| formula | symmetry | theory | magnon band width [meV] | magnon velocity (minimum) [km s⁻¹] |
|---|---|---|---|---|
| Ag2NiF4 | #55 | r2SCAN+U | 2.7 | 0.17 |